r²SCAN gives MgSc3Ir2 (P4/mmm) a cell volume V (6 atoms) of 116.3 Å³. PET-OMat-S (machine-learned potential) predicts that W2N (R-3m) has a cell volume V (hexagonal axes, 9 atoms) of 110.1 Å³. PBE gives FeCo2B (Pmc2_1) a unit cell volume (Z = 4) of 152.5 Å³ and a volume per atom of 9.530 Å³. rev-vdW-DF2 gives BaBiPo2Te (P2_1/m) a cell volume of 377.7 Å³, a number of formula units Z of 2 and a volume per atom of 37.77 Å³. WC predicts that CsK2Al3Bi3H3 (R3) has a unit cell volume (hexagonal axes) of 976.1 Å³ and a number of atoms in the cell of 36. r²SCAN gives HfRh4In3 (I4/mmm) a cell volume (16 atoms) of 265.0 Å³. MS2 predicts that TiIrCo2 (P4/mmm) has a unit-cell volume (Z = 1) of 48.68 Å³ and a volume per atom of 12.17 Å³. PBEsol gives SrCaMo2O8 (I-4) a cell volume V of 326.6 Å³ and a number of formula units Z of 2. SevenNet-0 (machine-learned potential) predicts that ilmenite-type ZnTiO3 (R-3) has a unit cell volume (hexagonal axes) of 320.7 Å³ and a number of atoms in the cell of 30. r²SCAN+rVV10 gives SrCaAg2I6 (R-3) a cell volume (hexagonal axes) of 1188 Å³ and a number of formula units Z of 3. MACE-MPA-0 (machine-learned potential) predicts that BaAl2Ga2O7 (P6_3/m) has a conventional cell volume of 305.4 Å³, a number of formula units Z of 2 and a volume per atom of 12.73 Å³. PBEsol predicts that In2GaAlSb4 (Pmm2) has a volume of the unit cell of 253.3 Å³ and a number of formula units Z of 1. PET-OMAD-S+D3(BJ) (machine-learned potential) predicts that NaCa2NTe (C2/m) has a unit cell volume of 206.0 Å³ and a number of atoms in the cell of 10. PBEsol gives defect stannite ZnGa2Se4 a unit cell volume of 327.1 Å³ and a number of formula units Z of 2. HSE06+D3 predicts that MAX-phase Ti2GeC has a unit cell volume of 100.2 Å³ and a number of atoms in the cell of 8. PBE gives HfVSi4 (Pm) a volume of the unit cell (6 atoms) of 88.71 Å³. r²SCAN predicts that BaIrO3 (C2/c) has a volume of the unit cell of 822.0 Å³, a number of atoms in the cell of 60 and a volume per atom of 13.70 Å³. PET-MAD-S 1.6+D3(BJ) (machine-learned potential) predicts that GaB5N5P (Cm) has a unit cell volume (Z = 2) of 288.6 Å³. r²SCAN+rVV10 gives BiFeInTe4 (P3m1) a conventional cell volume of 222.7 Å³ and a number of formula units Z of 1. RPBE+D3 predicts that S (P3_121) (remark: doubtful: it relaxed to a cell whose proportions differ from the given one's by over 8%) has a volume of the unit cell (3 atoms) of 80.52 Å³. r²SCAN+rVV10 predicts that C20H20F4N8O10 (P-1) has a conventional cell volume of 561.7 Å³ and a number of atoms in the cell of 62. HSE06 gives Co2Rh3Al3 (P4/mmm) a volume of the unit cell of 104.8 Å³ and a number of atoms in the cell of 8. r²SCAN predicts that CuMgP2O7 (P21/c) has a volume of the conventional unit cell of 473.4 Å³ and a number of atoms in the cell of 44. r²SCAN predicts that KSnH (Ama2) has a unit-cell volume of 331.9 Å³, a number of formula units Z of 4 and a volume per atom of 27.66 Å³. r²SCAN gives Zr3NbAs4 (Pm-3m) a volume of the conventional unit cell (Z = 1) of 159.9 Å³. SevenNet-l3i5 (machine-learned potential) predicts that GaIn4N5 (I4/m) has a conventional cell volume of 248.5 Å³ and a number of atoms in the cell of 20. r²SCAN gives Ru2ZrN (Cmmm) a volume of the unit cell of 111.9 Å³, a number of formula units Z of 2 and a volume per atom of 13.99 Å³. SevenNet-l3i5 (machine-learned potential) predicts that TiSnO4 (Cmmm) has a cell volume V of 140.1 Å³ and a number of formula units Z of 2. PET-OMat-S (machine-learned potential) gives GaAl2BN4 (I-42m) a unit cell volume (16 atoms) of 153.0 Å³ and a volume per atom of 9.565 Å³. PBEsol gives K2PbSnGeSe4 (Cm) a cell volume of 518.0 Å³, a number of formula units Z of 2 and a volume per atom of 28.78 Å³. r²SCAN predicts that Cu2CdSnSe3S (Cm) has a unit cell volume (Z = 2) of 378.6 Å³. PET-MAD-S 1.6 (machine-learned potential) gives NaLiBF5 (C2/c) a unit cell volume (32 atoms) of 360.1 Å³.